Simulation summary

La3Mo4O16F (space group No. 2) | r2SCAN | elastic shear modulus 26.8 GPa | tensile modulus 70.5 GPa | Poisson's ratio σ 0.32 | ρ_calc 4.80 g/cc | incompressibility K 63.5 GPa | elastic anisotropy index Aᵁ 1.2